According to r2SCAN, Na$_{2}$NiRh$_{2}$S$_{6}$ (space group C2/m) has a number of electrons in occupied 3d states per Ni atom of 8.4, a DOS-weighted average of E − E$_{VBM}$ over occupied Ni 3d states of -2.66 eV, a number of electrons in occupied 4d states per Rh atom of 7.8, a DOS-weighted average of E − E$_{VBM}$ over occupied Rh 4d states of -2.35 eV, a number of electrons in occupied 3p states per S atom of 4.6 and a DOS-weighted average of E − E$_{VBM}$ over occupied S 3p states of -3.12 eV. According to HSE12s, ZrMn$_{6}$GaSn$_{5}$ (space group P$\bar{6}$m2) has a total magnetic moment per atom of 1.8 μ_B/atom.